Simulation summary

r2SCAN gives CrFeV6 (space group #65) an elastic stiffness constant C44 of 102 GPa, an elastic stiffness constant C55 of 43.1 GPa and an elastic stiffness constant C66 of 60.9 GPa.
r2SCAN+rVV10 gives CIrSr2 (space group #71) a mean Bader effective charge Q_B of Sr of 1.07 e, a mean Bader effective charge Q_B of Ir of -0.86 e and a mean Bader effective charge Q_B of C of -1.28 e.
r2SCAN+U predicts that FeO9Sr3Tc2 (space group #164) has an electric field gradient V_zz at Fe of 0.04 ×10²¹ V/m², an electric field gradient V_zz at Tc of -0.30 ×10²¹ V/m², a (V_xx − V_yy)/V_zz at the Tc site of 0.00, a Tc NQCC (absolute value) of 0.921 MHz and a Tc NQR frequency ν_NQR (highest line) of 0.154 MHz.
r2SCAN predicts that Ag8Au2Sn (space group C2/m) has an Im ε_inter at ħω = 0.5 eV of 118, an Im ε_inter at ħω = 0.75 eV of 61, an Im ε_inter at ħω = 1 eV of 37, an Im ε_inter at ħω = 1.25 eV of 23, an Im ε_inter at ħω = 1.5 eV of 14 and an Im ε_inter at ħω = 2 eV of 7.5.
r2SCAN+rVV10 gives C9H9Br3N2O3 (space group #2) an electron m* at 6° relative to the a axis of 2.9 m_0 and a conduction-band effective mass at 19° from the normal to the (001) plane of 12 m_0.
r2SCAN gives CdMnSe2 (space group #156) a ⟨μ_spin(Mn)⟩ including induced moments of 4.9 Bohr magnetons.
r2SCAN+rVV10 predicts that the (100) facet of Tl2Te3 (dithallium tritelluride) (space group #15) (top layer half a layer of Te, then Tl) has an outward relaxation of surface Te atoms relative to the slab center of -0.28 Å.
SevenNet-0 (machine-learned potential) predicts that BaSi2 (barium silicide) (space group #191) (-3% biaxial strain parallel to (11-20)) has a lowest q = 0 optical phonon frequency ν_opt (minus sign if imaginary) of 20.79 1/cm.
r2SCAN predicts that F7Rb3Zr (space group #8) has an E_above_hull of 0.0 meV atom⁻¹, a cohesion energy of 4.82 eV per atom and a crystal density of 3.64 g/cm^3.
r2SCAN with HSE06 band edges gives interstitial Cu in gamma-TeO2 (space group P212121) a zero-phonon line for electron capture in charge state +2 of 2.72 eV, a Franck–Condon relaxation energy on electron trapping by the +2 charge state of 1.13 eV, a peak emission energy E_em for electron capture at charge +2 (if radiative) of 1.59 eV and an emission FWHM at room temperature for electron capture in charge state +2 of 0.62 eV.
r2SCAN+rVV10 predicts that Ti5C4N (space group R-3m) has a volume per atom of 9.9 Å3/atom.
r2SCAN predicts that amorphous hafnium lanthanum oxide (Hf0.86La0.14O1.93) (remark: a learned potential made the glass) has a static relative permittivity of 18.468.
r2SCAN gives Mg2ZnF6 (space group P-3m1) (at 600 K) a phonon frequency below which 50% of the heat is carried of 68 1/cm and a phonon frequency below which 90% of the heat is carried of 221 1/cm.
r2SCAN+SOC predicts that Al2HfTi2Zn2 (space group #12) has a DOS within ~0.4 eV of E_F of 0.695 states/eV per atom.
r2SCAN+rVV10 gives Cs4La3PuS8 (space group #166) a m_n* parallel to the (001) plane of 8.4 m_0.
RPBE gives Ni3O8(10-11) surface (space group #148) (remark: relaxed again to a volume 8% larger than its try's) a hydrogen adsorption energy calculated with the RPBE functional of -1.57 eV, a chlorine adsorption energy calculated with the RPBE functional of 0.47 eV and a RPBE adsorption energy difference E_ads(H) − E_ads(Cl) of -2.04 eV.
HSE06 predicts that Ca2ZnSeO6 (space group R-3) has a calculated direct gap E_g,dir of 3.460 eV.
r2SCAN shifted to the HSE06 gap gives LTO lanthanum copper oxide a n_∞ of 2.18, a high-frequency dielectric constant of 4.76, an index of refraction at 589 nm of 2.27, a Δn (long-wavelength limit) of 0.217, a birefringence at 589 nm of 0.301 and an Abbe coefficient of 16. Experimentally, it has an electronic permittivity of 5.
r2SCAN+rVV10 gives a neutral vacancy on the mercury sublattice (V_Hg) in Cd3HgSe4 (space group #215) (mercury chemical potential at its upper limit) a formation energy before geometry optimization of 3.04 eV and a ΔM_net of 0.0 Bohr magnetons.
r2SCAN+rVV10 gives amorphous lanthanum titanium oxide (Ti/(La+Ti) = 0.26) (remark: a learned potential made the glass) a high-frequency dielectric constant ε_∞ of 4.40 and a static relative permittivity of 25.6.
r2SCAN+rVV10 gives As2LiRbSi (space group #12) an E_above_hull of 16 meV atom⁻¹, a cohesion energy of 3.22 eV per atom and a crystal density of 3.75 g/cm^3.
r2SCAN+U+rVV10 predicts that F4FeH12N3O6P2 (space group #11) has a DOS effective mass m_d* of the conduction band of 25 m_0, a CB effective density of states at room temperature of 3.2e+21 cm^-3, an energy distance to the next-lowest conduction band with the same spin orientation of 0.00 eV, a hole effective mass of 4.3 m_0, a valence-band density-of-states effective mass of 10 m_0 and a 300 K effective density of valence-band states N_V of 8.1e+20 cm^-3.
r2SCAN predicts that BaLaNO (space group #26) has a linear pressure coefficient of E_g of 36.3 meV/GPa, a calculated hydrostatic deformation potential of the gap (dE_g/dlnV) of -1.83 eV and a bulk modulus of 50.5 GPa.
r2SCAN+U predicts that CaF4Mn (space group #15) has an electric field gradient V_zz at Ca of 0.81 ×10²¹ V/m², a (V_xx − V_yy)/V_zz at the Ca site of 0.85, a Ca NQCC (absolute value) of 0.799 MHz, a Ca NQR frequency ν_NQR (highest line) of 0.158 MHz, an electric field gradient V_zz at Mn of -2.97 ×10²¹ V/m² and a (V_xx − V_yy)/V_zz at the Mn site of 0.62.